Calculated properties

At the r2SCAN with HSE06 band edges level, the $\mathrm{As_{Si}}$ defect in TiFeRuSi (F$\bar{4}$3m) shows a (+/0) level relative to the valence band maximum of 1.37 eV and a (+/0) level's depth below the conduction band minimum of 0.00 eV.
According to DFT (r2SCAN), GdAl$_{3}$C$_{3}$ (P6$_{3}$/mmc) has an EFG tensor eigenvalue V$_{zz}$ for Gd of -6.78 ×10²¹ V/m², a η$_{Q}$(Gd) of 0.00, a modulus of the gadolinium nuclear quadrupole coupling e²Qq/h of 208 MHz and a highest-frequency Gd NQR line of 104 MHz.
At the DFT (r2SCAN) level, Ti$_{2}$VB$_{3}$ (Cmcm) shows an intrinsic (phonon-limited) resistivity along the easy transport direction at 300 K of 9.42 uOhm cm, a maximum-to-minimum directional resistivity ratio of 3.66, an electrical resistivity due to phonon scattering at 77 K, calculated with Ziman's formula and the r2SCAN functional of 0.70 uOhm cm, a temperature coefficient of resistivity (TCR) due to electron-phonon scattering at 300 K, calculated with r2SCAN of 0.485 % per K, an electron transport lifetime τ$_{tr}$ at 300 K (Drude model, r2SCAN) of 15.0 fs and a r2SCAN plasma frequency of 4.30 eV.
At the r2SCAN+U level, CrMoO$_{5}$ (P$\bar{1}$) shows a ρ$_{calc}$ of 3.86 g/cm3 and a decomposition energy ΔE$_{d}$ (compound minus competing phases) of 83 meV/atom.
At the HSEsol level, KPrMo$_{2}$O$_{8}$ (C2/c) (remark: 4f levels left out) shows a calculated direct gap E$_{g}$^dir of 5.07 eV and a calculated E$_{g}$^SOC of 4.96 eV.
At the r2SCAN with HSE06 band edges level, a substitutional Nd impurity at the Pb site in PbB4O7 (Pmn21, no. 31) (remark: further charges may be stable; 4f levels left out) shows a (+/0) level relative to the valence band maximum of 4.96 eV and a (+/0) level's depth below the conduction band minimum of 0.66 eV.
At the hybrid DFT (HSE06) level, the (01-12) surface plane of huntite-type TbFe3(BO3)4 (O termination above TbBO (out of TbFeB2O2) and O, from the bulk band edges) (remark: 4f levels left out) shows a CBM depth below vacuum of 4.04 eV.
According to r2SCAN+rVV10, Sc2In3UTe6 (C2/m, #12) has a heat of formation of -0.90 eV atom⁻¹.